First-principles data

Within PBEsol, Ga5 In2 N7 [I-4m2] is found to have an average electron effective mass of 0.09 m₀.
Within HSE06, Co2 Fe3 [C2/m] (+2.4% biaxial strain in the (001) plane) is found to have a total magnetic moment per atom of 2.54 μB per atom.
Electron transport in Al1 O4 Ta1 [Pnc2] was studied in r²SCAN+SOC (remark: The electrons are so heavy that they may hop rather than move in bands, which the calculation assumes), where its thermoelectric power at 300 K and a carrier density of 1e+18 cm⁻³ equals -775 uV/K, its thermoelectric power at 300 K and a carrier density of 1e+19 cm⁻³ equals -577 uV/K, its thermoelectric power at 300 K and a carrier density of 1e+20 cm⁻³ equals -379 uV/K and its thermoelectric power at 300 K and a carrier density of 1e+21 cm⁻³ equals -183 uV/K.
Pt3AgB [R-3m] was studied in r²SCAN, where its intensity reflection coefficient at 450 nm equals 48 %, its intensity reflection coefficient at 550 nm equals 51 %, its intensity reflection coefficient at 633 nm equals 60 % and its intensity reflection coefficient at 650 nm equals 62 %.